{"compound": "trigonal TiAuB", "space_group": "P-3m1, trigonal", "method": "PBE", "heat of formation [eV per atom]": -0.7}